At the LDA level, RuV5 (space group Cmmm) shows an average DOS within approximately ±0.2 eV of the Fermi level of 0.965 states/eV per atom. According to PBEsol, AlNb4SiC2 (space group P-6m2) has an average DOS within approximately ±0.2 eV of the Fermi level of 0.331 states/eV per atom, a Voigt–Reuss–Hill shear modulus of 113.2 GPa, a Young's modulus (Voigt–Reuss–Hill average) of 285.4 GPa, a single-crystal elastic constant C11 of 311.6 GPa, a single-crystal elastic constant C12 of 118.8 GPa and a single-crystal elastic constant C13 of 155.2 GPa. At the WC level, a (110) slab of SnAuPd4 (space group C2/m) (14.2 Å slab) shows an average DOS within approximately ±0.2 eV of the Fermi level of 0.482 states/eV per atom. At the MS-PBEl level, CrZr6As2 (space group P-62m) (under 5 GPa) shows an average DOS within approximately ±0.2 eV of the Fermi level of 0.779 states/eV per atom. At the BLYP level, Pd3Si2 (space group R-3m) (-1.2% biaxial strain parallel to (0001)) shows an average DOS within approximately ±0.2 eV of the Fermi level of 0.431 states/eV per atom. At the MS0 level, Cu2SnSiP4 (space group I-4) shows an average DOS within approximately ±0.2 eV of the Fermi level of 0.496 states/eV per atom. At the PBEsol level, ZrS (space group P6_3/mmc) shows an average DOS within approximately ±0.2 eV of the Fermi level of 0.386 states/eV per atom, a mean magnitude of the group velocity on the Fermi surface of 4.029 10⁵ m/s, a Voigt–Reuss–Hill shear modulus of 91.19 GPa, a Young's modulus (Voigt–Reuss–Hill average) of 228.4 GPa, an energy relative to the P4/nmm phase of -127.1 meV atom⁻¹ and an isotropic Poisson ratio (VRH) of 0.252. At the HSE06 level, Lu2YMgO (space group P4/mmm) (at the lattice parameters of MgYSc2O) shows an average DOS within approximately ±0.2 eV of the Fermi level of 0.384 states/eV per atom. According to r²SCAN, FeMn3Y2Si4 (space group P-4m2) (sheared by +3% between the [001] and [110] axes) has an average DOS within approximately ±0.2 eV of the Fermi level of 0.526 states/eV per atom, a spin polarization near E_F of -29.78 % and a maximum site-projected spin moment of 2.466 Bohr magnetons. According to mTASK, InNdOSe2 (space group P4/nmm) has an average DOS within approximately ±0.2 eV of the Fermi level of 0.875 states/eV per atom, a spin polarization near E_F of 93.96 % and a maximum site-projected spin moment of 2.900 Bohr magnetons. At the PBEsol level, Co3Cr (space group Pmmn) (at the lattice parameters of CrRu3) (remark: doubtful) shows an average DOS within approximately ±0.2 eV of the Fermi level of 1.129 states/eV per atom, a spin polarization near E_F of -44.44 %, a Voigt–Reuss–Hill shear modulus of 68.40 GPa, a Young's modulus (Voigt–Reuss–Hill average) of 126.0 GPa, a maximum site-projected spin moment of 2.544 Bohr magnetons and an isotropic Poisson ratio (VRH) of -0.079. At the PBEsol level, Mg5Sr (space group P6/mmm) (at the lattice parameters of SrIn5) shows an average DOS within approximately ±0.2 eV of the Fermi level of 0.501 states/eV per atom, an isotropically averaged Drude plasma energy of 4.861 eV, an ab-plane unscreened plasma frequency of 4.609 eV, an ω_p ∥ c of 5.328 eV, a product of resistivity and electron mean free path, averaged over directions of 14.72 10⁻¹⁶ Ω m² and a basal-plane ρλ of 16.04 10⁻¹⁶ Ω m². According to PBEsol, WV3 (space group Fm-3m) has an average DOS within approximately ±0.2 eV of the Fermi level of 1.355 states/eV per atom and a mean magnitude of the group velocity on the Fermi surface of 4.392 10⁵ m/s. At the PBEsol level, AlAgBa (space group P4/nmm) (at the lattice parameters of BaAgSn) shows an average DOS within approximately ±0.2 eV of the Fermi level of 0.990 states/eV per atom, an isotropically averaged Drude plasma energy of 3.017 eV, an ab-plane unscreened plasma frequency of 3.443 eV, an ω_p ∥ c of 1.895 eV, a product of resistivity and electron mean free path, averaged over directions of 18.99 10⁻¹⁶ Ω m² and a basal-plane ρλ of 15.50 10⁻¹⁶ Ω m². According to BEEF-vdW, ThCr2Si2-type Co2SmP2 (under uniaxial strain of -1.6% in the [001] direction) has an average DOS within approximately ±0.2 eV of the Fermi level of 1.571 states/eV per atom, a spin polarization near E_F of 71.18 %, a maximum site-projected spin moment of 5.392 Bohr magnetons, an E(ε) − E(0) of 0.787 meV atom⁻¹ and a σ (uniaxial, tension positive) of -1.004 GPa. At the rSCAN level, AlRuMg2 (space group P6_3/mmc) shows an average DOS within approximately ±0.2 eV of the Fermi level of 0.445 states/eV per atom. At the r²SCAN level, ZnCo2Sc3 (space group P4/mmm) shows an average DOS within approximately ±0.2 eV of the Fermi level of 0.493 states/eV per atom. According to r²SCAN, a (10-11)-cut slab of Ga2InAu4 (about 11 Å thick, orientation given in the ordered crystal's axes, with tin in place of the outermost gallium) has an average DOS within approximately ±0.2 eV of the Fermi level of 0.357 states/eV per atom. According to HSE03, VW2Ta3 (space group P4/mmm) has an average DOS within approximately ±0.2 eV of the Fermi level of 0.936 states/eV per atom. According to HISS, Sn2Zn2HgTe5 (space group Imm2) (remark: doubtful: it relaxed to a cell whose proportions differ from the given one's by over 8%) has an average DOS within approximately ±0.2 eV of the Fermi level of 0.174 states/eV per atom. At the HSE06 level, GeSi5C2 (space group Amm2) (under 3 GPa) shows an average DOS within approximately ±0.2 eV of the Fermi level of 0.045 states/eV per atom. At the r²SCAN level, RbMoSeO6 (space group P312) (+1% uniaxial strain along [11-20]) shows an average DOS within approximately ±0.2 eV of the Fermi level of 0.189 states/eV per atom, an E(ε) − E(0) of -0.009 meV atom⁻¹ and a σ (uniaxial, tension positive) of 1.012 GPa.